Calculated properties

With DFT (PBEsol), we obtain for Hf2Mo (space group Cmcm) a unit cell volume of 229.6 Å³ and a number of formula units Z of 4. Calculations on Fe7Pd (space group Im-3m) with LAK yield a unit cell volume of 210.0 Å³ and a number of atoms in the cell of 16. Calculations on CuPt-ordered Ga2AsP (space group R3m) with r2SCAN meta-GGA yield a unit cell volume (hexagonal axes) of 257.6 Å³ and a number of formula units Z of 3. Calculations on ZrSnH4 (space group R-3m) with DFT (PBE) yield a unit cell volume (hexagonal axes) of 175.0 Å³, a number of atoms in the cell of 18 and a volume per atom of 9.721 Å³.